Calculated properties

We ran r²SCAN on Rh₂IrSi₂ [C2/m] and found that its Rh–neighbour distance averaged over the 11 closest atoms is 2.674 Å.